rock-salt ZrC (Fm-3m); rVV10; unit cell volume: 106.6 Å³; number of atoms in the cell: 8
SnNiCoSi (P4mm); PET-OMat-S (machine-learned potential); unit cell volume (Z = 1): 56.31 Å³; volume per atom: 14.08 Å³
CaSc3ZrSi5 (P21/m); DFT (PBE); unit cell volume (Z = 2): 378.6 Å³
BaTl4S3 (I4/mcm); r2SCAN meta-GGA; unit cell volume (Z = 4): 918.1 Å³
Nb2F5 (Im-3m); r²SCAN+rVV10; unit cell volume: 542.2 Å³; number of atoms in the cell: 42; volume per atom: 12.91 Å³
In2O3 (P3121); AM05; unit cell volume (Z = 3): 188.2 Å³; volume per atom: 12.55 Å³
Ir3CoSi4 (Pm); PET-OMat-S (machine-learned potential); unit cell volume: 110.4 Å³; number of atoms in the cell: 8
MoCo2Ni (Fmmm); mBEEF; unit cell volume (16 atoms): 178.8 Å³
SmPdSn (Pnma); r2SCAN meta-GGA; unit cell volume (Z = 4): 274.3 Å³
SnZrSe4 (P3m1); PET-OMat-S+D3(BJ) (machine-learned potential); unit cell volume: 151.6 Å³; number of atoms in the cell: 6
AgAuBaGe2 (I-4m2); r2SCAN meta-GGA; unit cell volume (10 atoms): 228.3 Å³
NbTaLi2O6 (C2/m); r²SCAN+rVV10; unit cell volume: 469.4 Å³; number of formula units Z: 4; volume per atom: 11.73 Å³
Nb (Fd-3m); HSE06 hybrid DFT; unit cell volume: 444.4 Å³; number of atoms in the cell: 24
Zn3Pd8P2 (Cmmm); PET-OMAD-S (machine-learned potential) (remark: doubtful: it relaxed to a cell whose proportions differ from the given one's by over 8%); unit cell volume (Z = 2): 384.8 Å³
WHgPbSrO6 (R3); r2SCAN meta-GGA; unit cell volume (hexagonal axes, Z = 3): 442.8 Å³; volume per atom: 14.76 Å³
Cs18Br19 (P-1); r²SCAN+rVV10; unit cell volume (74 atoms): 2879 Å³; volume per atom: 38.90 Å³
Zr2PbBaO6 (P4/mmm); DFT (PBEsol); unit cell volume (10 atoms): 144.3 Å³; volume per atom: 14.43 Å³
Zn4Te3S (Pmn21); r2SCAN meta-GGA; unit cell volume: 417.3 Å³; number of formula units Z: 2
SrMg2PtGe (I4mm); r2SCAN meta-GGA; unit cell volume: 224.7 Å³; number of formula units Z: 2
SnLa3CsTe3 (R3m); r2SCAN meta-GGA; unit cell volume (hexagonal axes): 954.5 Å³; number of formula units Z: 3
SnTi3O8 (P2); r²SCANh; unit cell volume: 126.5 Å³; number of atoms in the cell: 12; volume per atom: 10.54 Å³
Mo3CrZrTa (R3m); r2SCAN meta-GGA; unit cell volume (hexagonal axes): 301.9 Å³; number of formula units Z: 3
SiC (carborundum) (P63/mmc); DFT (PBE); unit cell volume: 34.12 Å³; number of atoms in the cell: 4; volume per atom: 8.531 Å³
Ga26MgN27 (F-43m); r2SCAN meta-GGA; unit cell volume (Z = 4): 2467 Å³